Simulation summary

1. monoclinic BiBaSb (P2$_{1}$/m): r2SCAN+rVV10 (remark: metallic, and in good metals electrons carry most of the heat) B/G 1.76, longitudinal sound velocity 2.82 km/s, transverse speed of sound 1.60 km/s, v$_{m}$ 1.78 km/s, Debye characteristic temperature 160 K, amorphous limit of the lattice thermal conductivity 0.31 W/mK
2. tetragonal Sc$_{4}$Ca$_{2}$As$_{3}$O$_{2}$ (I4/mmm): r2SCAN (remark: metallic, and in good metals electrons carry most of the heat) B/G 1.71, longitudinal sound velocity 6.24 km/s, transverse speed of sound 3.58 km/s, v$_{m}$ 3.98 km/s, Debye characteristic temperature 445 K, amorphous limit of the lattice thermal conductivity 1.1 W/mK
3. rhombohedral CuSr$_{2}$O$_{2}$Cl (R-3m): r2SCAN B/G 2.71, longitudinal sound velocity 4.56 km/s, transverse speed of sound 2.27 km/s, v$_{m}$ 2.55 km/s, Debye characteristic temperature 274 K, amorphous limit of the lattice thermal conductivity 0.66 W/mK
4. hexagonal Co$_{6}$CaP$_{4}$ (P-6m2): r2SCAN (remark: metallic, and in good metals electrons carry most of the heat) B/G 1.79, longitudinal sound velocity 7.03 km/s, transverse speed of sound 3.98 km/s, v$_{m}$ 4.42 km/s, Debye characteristic temperature 581 K, amorphous limit of the lattice thermal conductivity 1.6 W/mK
5. monoclinic Sc$_{6}$As$_{5}$P (C2/m): r2SCAN (remark: metallic, and in good metals electrons carry most of the heat) B/G 1.50, longitudinal sound velocity 6.18 km/s, transverse speed of sound 3.67 km/s, v$_{m}$ 4.06 km/s, Debye characteristic temperature 444 K, amorphous limit of the lattice thermal conductivity 1.0 W/mK
6. Rh5Ir2Pt (I4/mmm): r2SCAN (remark: metallic, and in good metals electrons carry most of the heat) B/G 1.77, longitudinal sound velocity 5.72 km/s, transverse speed of sound 3.24 km/s, v$_{m}$ 3.61 km/s, Debye characteristic temperature 445 K, amorphous limit of the lattice thermal conductivity 1.2 W/mK
7. Ba2CuGaS4 (P21/m): r2SCAN B/G 1.92, longitudinal sound velocity 4.53 km/s, transverse speed of sound 2.51 km/s, v$_{m}$ 2.80 km/s, Debye characteristic temperature 287 K, amorphous limit of the lattice thermal conductivity 0.63 W/mK
8. triclinic C$_{22}$H$_{24}$N$_{2}$O$_{6}$S (P1): r2SCAN+rVV10 B/G 2.46, longitudinal sound velocity 3.59 km/s, transverse speed of sound 1.84 km/s, v$_{m}$ 2.06 km/s, Debye characteristic temperature 290 K, amorphous limit of the lattice thermal conductivity 0.91 W/mK
9. rhombohedral Fe$_{3}$WP$_{6}$O$_{24}$ (R3): r2SCAN+U (remark: metallic, and in good metals electrons carry most of the heat) B/G 1.17, longitudinal sound velocity 5.24 km/s, transverse speed of sound 3.31 km/s, v$_{m}$ 3.64 km/s, Debye characteristic temperature 457 K, amorphous limit of the lattice thermal conductivity 1.2 W/mK
10. tetragonal PtIr$_{4}$Sc$_{5}$ (P4/mmm): r2SCAN (remark: metallic, and in good metals electrons carry most of the heat) B/G 2.41, longitudinal sound velocity 4.79 km/s, transverse speed of sound 2.48 km/s, v$_{m}$ 2.77 km/s, Debye characteristic temperature 322 K, amorphous limit of the lattice thermal conductivity 0.83 W/mK
11. Sc4TiAl3 (P4/mmm): r2SCAN (remark: metallic, and in good metals electrons carry most of the heat) B/G 1.60, longitudinal sound velocity 6.73 km/s, transverse speed of sound 3.93 km/s, v$_{m}$ 4.36 km/s, Debye characteristic temperature 480 K, amorphous limit of the lattice thermal conductivity 1.1 W/mK
12. tetragonal RuMn$_{2}$Ti$_{3}$ (P4/mmm): r2SCAN (remark: metallic, and in good metals electrons carry most of the heat) B/G 1.24, longitudinal sound velocity 5.48 km/s, transverse speed of sound 3.42 km/s, v$_{m}$ 3.77 km/s, Debye characteristic temperature 465 K, amorphous limit of the lattice thermal conductivity 1.2 W/mK